Computed values

Be12BC5 [P-3m1], spin-orbit: if heavy by r2SCAN meta-GGA -> phonon-limited resistivity at 300 K along the best direction in r2SCAN, with any correction for spin-orbit coupling 21.66 μΩ cm, ratio of the highest to the lowest resistivity by direction in r2SCAN, with any correction for spin-orbit coupling 1.31, phonon-limited resistivity at 77 K by Ziman's formula in r2SCAN, with any correction for spin-orbit coupling 0.28 μΩ cm, rise of the phonon-limited resistivity with temperature at 300 K 0.641 % per K, Drude lifetime of the electrons at 300 K in r2SCAN, with any correction for spin-orbit coupling 24.9 fs, plasma energy in r2SCAN, with any correction for spin-orbit coupling 2.89 eV
Y2Co3Al9 [Cmcm] by r2SCAN meta-GGA -> phonon-limited resistivity at 300 K along the best direction in r2SCAN, with any correction for spin-orbit coupling 26.44 μΩ cm